Computed values

PtGe2(101) with a Pd13Te3(100) overlayer was studied in r²SCAN+rVV10, where its work of separation equals 2.72 J/m², its shortest distance across equals 2.39 Å and its contact potential equals 0.11 eV.